Computed values

At the HSE06 level, CsTa2(P3O10)(PO4)2 (P-1, No. 2) shows a computed minimum direct band gap of 4.64 eV, a computed E<sub>g</sub>^SOC of 4.56 eV and a computed direct band gap with SOC of 4.56 eV.